orthorhombic ZnSrF4 [Cmc21, #36] by DFT (r2SCAN) => powder SHG coefficient 0.07 pm/V, largest nonlinear optical coefficient d with fundamental and second harmonic polarised in the same direction 0.10 pm/V, Miller's rule coefficient Δ 0.032 pm/V
triclinic Ca3BaSi10O6N12 [P1, #1] by DFT (r2SCAN) => powder SHG coefficient 1.17 pm/V, largest nonlinear optical coefficient d with fundamental and second harmonic polarised in the same direction 2.31 pm/V, Miller's rule coefficient Δ 0.062 pm/V
monoclinic AlCdAgTe3 [Cm, #8] by DFT (r2SCAN) => powder SHG coefficient 49.7 pm/V, largest nonlinear optical coefficient d with fundamental and second harmonic polarised in the same direction 89.7 pm/V, Miller's rule coefficient Δ 0.165 pm/V
SrLa5F17 [P1] by DFT (r2SCAN) => powder SHG coefficient 0.16 pm/V, largest nonlinear optical coefficient d with fundamental and second harmonic polarised in the same direction 0.26 pm/V, Miller's rule coefficient Δ 0.037 pm/V